Computed values

With HSE06, we obtain for interstitial Cu (Cu(i)) in tetragonal zirconium(IV) oxide (remark: further charges may be stable) a FWHM at 300 K of the luminescence from electron capture by a centre of charge +2 of 0.79 eV.

With r²SCAN with HSE06 band edges, we obtain for Mn on Ga's site in wurtzite GaN (P63mc) a FWHM at 300 K of the luminescence from electron capture by a centre of charge +1 of 0.55 eV.